DFT results

CaLaFeTaO6 (Pc) by Boltzmann equation in r2SCAN (remark: without scattering by spins) -> κ_L anisotropy (max/min) at 300 K from the r²SCAN phonon BTE 1.38, worst-direction phonon thermal conductivity k_ph at 300 K (Boltzmann transport, r2SCAN) 2.35 W/(m K), avg. lattice thermal conductivity (LTC) at 300 K with the r2SCAN meta-GGA 2.78 W/(m K)
NiAuF₆ (P-1, No. 2) by Boltzmann equation in r2SCAN (remark: without scattering by spins) -> κ_L anisotropy (max/min) at 300 K from the r²SCAN phonon BTE 1.47, worst-direction phonon thermal conductivity k_ph at 300 K (Boltzmann transport, r2SCAN) 4.98 W/(m K), avg. lattice thermal conductivity (LTC) at 300 K with the r2SCAN meta-GGA 5.97 W/(m K)
CdMoN2 (P63/mmc) by Boltzmann equation in r2SCAN (remark: without scattering by electrons; metallic, and in good metals electrons carry most of the heat; the lattice part leaves out scattering by electrons, so may be too high) -> κ_L anisotropy (max/min) at 300 K from the r²SCAN phonon BTE 4.31, worst-direction phonon thermal conductivity k_ph at 300 K (Boltzmann transport, r2SCAN) 4.61 W/(m K), lattice thermal conductivity (κ_xx + κ_yy + κ_zz)/3 at 300 K (r2SCAN, BTE) 14.77 W/(m K), r²SCAN κ_l,avg at T = 300 K and grain size d = 50 nm 10.2 W/(m K)
La₂GaTe (Cmcm, No. 63) by Boltzmann equation in r2SCAN+rVV10 (remark: without scattering by electrons or spins; metallic, and in good metals electrons carry most of the heat; the lattice part leaves out scattering by electrons, so may be too high) -> κ_L anisotropy (max/min) at 300 K from the r²SCAN phonon BTE 2.89, worst-direction phonon thermal conductivity k_ph at 300 K (Boltzmann transport, r2SCAN) 2.26 W/(m K), isotropically averaged lattice contribution to the thermal conductivity at 300 K (vdW-corrected r2SCAN) 4.99 W/(m K)